{"formula": "PdGa3Sn", "sg": "P21/m", "xc": "r2SCAN meta-GGA", "main component Vzz of the EFG tensor at Pd [×10²¹ V/m²]": -2.80, "electric field gradient asymmetry η at the palladium nucleus": 0.32, "magnitude of the Pd quadrupole coupling constant [MHz]": 44.8, "Pd NQR frequency ν_NQR (highest line) [MHz]": 13.2, "main component Vzz of the EFG tensor at Sn [×10²¹ V/m²]": 7.42, "electric field gradient asymmetry η at the tin nucleus": 0.37}
{"formula": "MnAu2(CN)8·8H2O", "sg": "P-1, triclinic", "xc": "r2SCAN+rVV10", "main component Vzz of the EFG tensor at Mn [×10²¹ V/m²]": -1.45, "magnitude of the Mn quadrupole coupling constant [MHz]": 11.6, "Mn NQR frequency ν_NQR (highest line) [MHz]": 3.39}
{"formula": "HfGa", "sg": "I41/amd", "xc": "r2SCAN meta-GGA", "main component Vzz of the EFG tensor at Hf [×10²¹ V/m²]": -5.55, "electric field gradient asymmetry η at the hafnium nucleus": 0.21, "magnitude of the Hf quadrupole coupling constant [MHz]": 452, "Hf NQR frequency ν_NQR (highest line) [MHz]": 96.4, "main component Vzz of the EFG tensor at Ga [×10²¹ V/m²]": -2.69, "electric field gradient asymmetry η at the gallium nucleus": 0.82}
{"formula": "HfTiSbP", "sg": "P-3m1, trigonal", "xc": "r2SCAN meta-GGA", "main component Vzz of the EFG tensor at Hf [×10²¹ V/m²]": -4.28, "electric field gradient asymmetry η at the hafnium nucleus": 0.00, "magnitude of the Hf quadrupole coupling constant [MHz]": 349, "Hf NQR frequency ν_NQR (highest line) [MHz]": 74.7, "main component Vzz of the EFG tensor at Ti [×10²¹ V/m²]": -0.83, "electric field gradient asymmetry η at the titanium nucleus": 0.00}
{"formula": "Mg3ZrNi4", "sg": "P4/mmm, tetragonal", "xc": "r2SCAN meta-GGA", "main component Vzz of the EFG tensor at Zr [×10²¹ V/m²]": 0.47, "electric field gradient asymmetry η at the zirconium nucleus": 0.00, "magnitude of the Zr quadrupole coupling constant [MHz]": 2.00, "Zr NQR frequency ν_NQR (highest line) [MHz]": 0.600}
{"formula": "Na2In(CO3)(PO4)", "sg": "P21/m, monoclinic", "xc": "r2SCAN meta-GGA", "main component Vzz of the EFG tensor at Na [×10²¹ V/m²]": 0.91, "electric field gradient asymmetry η at the sodium nucleus": 0.90, "magnitude of the Na quadrupole coupling constant [MHz]": 2.28, "Na NQR frequency ν_NQR (highest line) [MHz]": 1.28, "main component Vzz of the EFG tensor at In [×10²¹ V/m²]": 2.77, "electric field gradient asymmetry η at the indium nucleus": 0.62}
{"formula": "LaY5Al6", "sg": "Immm, orthorhombic", "xc": "r2SCAN meta-GGA", "main component Vzz of the EFG tensor at La [×10²¹ V/m²]": 1.72, "electric field gradient asymmetry η at the lanthanum nucleus": 0.68, "magnitude of the La quadrupole coupling constant [MHz]": 8.57, "La NQR frequency ν_NQR (highest line) [MHz]": 1.75}
{"formula": "C10H12N2O", "sg": "P-1, triclinic", "xc": "r2SCAN+rVV10", "main component Vzz of the EFG tensor at O [×10²¹ V/m²]": -14.0, "electric field gradient asymmetry η at the oxygen nucleus": 0.33, "magnitude of the O quadrupole coupling constant [MHz]": 8.68, "O NQR frequency ν_NQR (highest line) [MHz]": 2.55}
{"formula": "Cs3K2CeF9", "sg": "P-3m1, trigonal", "xc": "r2SCAN meta-GGA", "main component Vzz of the EFG tensor at K [×10²¹ V/m²]": -0.43, "electric field gradient asymmetry η at the potassium nucleus": 0.00, "magnitude of the K quadrupole coupling constant [MHz]": 0.630, "K NQR frequency ν_NQR (highest line) [MHz]": 0.315, "main component Vzz of the EFG tensor at Ce [×10²¹ V/m²]": -7.79, "electric field gradient asymmetry η at the cerium nucleus": 0.00}
{"formula": "Li2Pb3Br8", "sg": "C2/m, monoclinic", "xc": "r2SCAN+rVV10", "main component Vzz of the EFG tensor at Li [×10²¹ V/m²]": 0.068, "electric field gradient asymmetry η at the lithium nucleus": 0.52, "magnitude of the Li quadrupole coupling constant [MHz]": 0.065, "Li NQR frequency ν_NQR (highest line) [MHz]": 0.034}
{"formula": "Ti3Fe4Si4", "sg": "Immm, orthorhombic", "xc": "r2SCAN meta-GGA", "main component Vzz of the EFG tensor at Fe [×10²¹ V/m²]": -3.67, "electric field gradient asymmetry η at the iron nucleus": 0.46}
{"formula": "ScHfRh", "sg": "P4/nmm, tetragonal", "xc": "r2SCAN meta-GGA", "main component Vzz of the EFG tensor at Sc [×10²¹ V/m²]": 1.24, "electric field gradient asymmetry η at the scandium nucleus": 0.00, "magnitude of the Sc quadrupole coupling constant [MHz]": 6.59, "Sc NQR frequency ν_NQR (highest line) [MHz]": 1.41, "main component Vzz of the EFG tensor at Hf [×10²¹ V/m²]": 7.99, "electric field gradient asymmetry η at the hafnium nucleus": 0.00}